DFT results

r2SCAN+rVV10 predicts that NpTe (Fm-3m) has a barycentre of the filled part of the Te 5p band referenced to the Fermi energy of -4.13 eV.